r²SCAN predicts that the (11-1) surface of Cs3NpO4(OH)2·3H2O (C2/c) (ending in H over 2 Cs, CsO2, O, OH, 2 H, O3H, H, H and O2H) has a surface energy γ of 0.2 J m⁻².
HSE06 gives the (110) face of Zr-Pd-Ga compound Zr2PdGa (P4/mmm) (film thickness 4.3 Å) (remark: doubtful: it includes the strain energy of another functional's geometry) a surface energy γ of 1.6 J m⁻².
r²SCAN gives the (0001) surface of ScB3C3 (R-3c) a surface energy γ of 1.6 J m⁻².
PET-OMat-S (machine-learned potential) predicts that the (10-10) surface of Sc4Ag2InAl (R-3m) (4.2 Å film) has a surface energy γ of 1.2 J m⁻².
r2SCAN+rVV10 predicts that the (210) face of PbSn3Te4 (lead tin telluride) (Pm-3m) has a surface energy γ of 0.4 J m⁻².
r2SCAN+rVV10 predicts that the (110) face of Hf2ZrCoCu2Al3 (Amm2) (film thickness 5.6 Å) (remark: doubtful: it includes the strain energy of another functional's geometry) has a surface energy γ of 2.6 J m⁻².
r²SCAN predicts that the (110) face of Sc-Hf-Co-Ir compound ScHfCoIr (F-43m) (ScHfCoIr-terminated, with ScHfCoIr beneath) has a surface energy γ of 2.0 J m⁻².
r²SCAN gives the (10-14) face of Ti2ReC3 (titanium rhenium carbide) (P6_3/mmc) a surface energy γ of 2.5 J m⁻².